{"formula": "CdCa₂O₂Cl₂", "sg": "C2/m, monoclinic", "xc": "r2SCAN meta-GGA", "elastic constant (C46) [GPa]": -3.3}
{"formula": "CuErS₂", "sg": "Pnma, orthorhombic", "case": "T = 300 K", "xc": "r2SCAN meta-GGA", "lattice thermal conductivity within one 100 nm grain (a) [W/(m K)]": 1.2, "lattice thermal conductivity within one 100 nm grain (b) [W/(m K)]": 2.0, "lattice thermal conductivity within one 100 nm grain (c) [W/(m K)]": 1.3}
{"formula": "Ga₂Cs₂As₂O₇", "sg": "Imm2, orthorhombic", "xc": "r2SCAN meta-GGA", "energy above hull [meV/atom]": 0.0, "cohesive energy [eV/atom]": 4.36, "density [g/cm³]": 4.33}
{"formula": "Ga₅KTe₈", "sg": "P2, monoclinic", "case": "temperature: 300", "xc": "Boltzmann equation in PET-MAD, on a structure that the potential relaxed and DFT didn't", "mean lattice thermal conductivity at 300 K by the Boltzmann equation in a learned potential [W/(m K)]": 1.37, "lattice thermal conductivity in its best direction at 300 K by the Boltzmann equation in a learned potential [W/(m K)]": 1.90, "lattice thermal conductivity in its worst direction at 300 K by the Boltzmann equation in a learned potential [W/(m K)]": 0.34, "ratio of the best direction's lattice thermal conductivity to the worst's at 300 K by the Boltzmann equation in a learned potential": 5.59, "mean lattice thermal conductivity with one isotope of each element at 300 K by the Boltzmann equation in a learned potential [W/(m K)]": 1.39, "mean width of the phonons, as a share of their frequency, at 300 K by the Boltzmann equation in a learned potential [%]": 1.70}
{"formula": "Al₃RhSr₂", "sg": "P6₃/mmc, hexagonal", "xc": "r2SCAN meta-GGA", "states at the Fermi level per eV per atom of its element (Sr 4d)": 0.41, "states at the Fermi level per eV per atom of its element (Rh 4d)": 0.41, "states at the Fermi level per eV per atom of its element (Al 3p)": 0.48}
{"formula": "lanthanum tungsten nitride", "sg": "R3c, rhombohedral", "case": "T = 600 K", "xc": "r2SCAN meta-GGA", "lattice thermal conductivity (a) [W/(m K)]": 4.2, "lattice thermal conductivity (b) [W/(m K)]": 4.2, "lattice thermal conductivity (c) [W/(m K)]": 3.6}
{"formula": "Li2GeO3", "sg": "Cmc21", "case": "interstitial Ge", "xc": "HSE06 hybrid DFT", "remark": "further charges may be stable", "transition level above valence band (+2/0) [eV]": 3.80, "transition level below conduction band (+2/0) [eV]": 1.87}
{"formula": "LaMn2O5", "sg": "Pbam", "xc": "r²SCAN+U", "bulk over shear modulus": 2.15, "longitudinal sound speed [km/s]": 6.76, "transverse sound speed [km/s]": 3.62, "mean sound speed [km/s]": 4.05, "Debye temperature [K]": 526, "minimum lattice thermal conductivity [W/(m K)]": 1.5}
{"formula": "non-crystalline SiO₂", "case": "Ba incorporated on the Si site", "xc": "HSE06 hybrid DFT", "remark": "this method failed its lab check; a learned potential made the glass; HSE06 spreads holes too much in silica", "standard deviation over sites of the transition level above valence band (-1/-2) [eV]": 0.42}
{"formula": "SrLaAl3O7", "sg": "Cmm2", "xc": "r2SCAN meta-GGA", "remark": "signs depend on the cell's orientation", "Pockels coefficient (r51) [pm/V]": -0.35, "Pockels coefficient (r23) [pm/V]": 0.22, "Pockels coefficient (r33) [pm/V]": 0.18, "Pockels coefficient (r42) [pm/V]": 0.06, "Pockels coefficient (r13) [pm/V]": 0.03}
{"formula": "FeLiNaI₅", "sg": "C2/c, monoclinic", "xc": "r²SCAN+U+rVV10", "quadrupole coupling size (Li) [MHz]": 0.162, "highest NQR line (Li) [MHz]": 0.082, "field gradient Vzz (Fe) [×10²¹ V/m²]": -0.28, "field gradient's asymmetry (Fe)": 0.94}
{"formula": "Y2CoSi2", "sg": "C2/m", "case": "(010) surface, 4.1 Å film", "xc": "HSE12", "computed band gap [eV]": 0.0}